Lu₃O₁₂Sb₃Te [P1] / r2SCAN+D3(BJ) / unit-cell volume (Z = 1) 255.5 Å³ / volume per atom 13.45 Å³
Al₂MoZn [I-4m2] / LAK / unit-cell volume 119.0 Å³ / number of formula units Z 2
In₃PtSr [I4mm] / r²SCAN / conventional cell volume 257.0 Å³ / number of atoms in the cell 10 / volume per atom 25.70 Å³
Ge₄N₈PbSi [C2/m] / PET-OMat-S (machine-learned potential) / cell volume 304.3 Å³ / number of formula units Z 2
Hf₁₁Ni₁₂Zr [Imm2] / r²SCAN / cell volume (48 atoms) 769.4 Å³
N₈Pb₃Si₃ [Pm] / GGA-PBE / volume of the conventional unit cell 200.0 Å³ / number of atoms in the cell 14
Co₄CuNi [P3m1] / r²SCAN / cell volume V (Z = 1) 64.90 Å³
Zr3Co2RuSb3 [I-4m2] / r²SCAN / unit-cell volume (18 atoms) 350.1 Å³ / volume per atom 19.45 Å³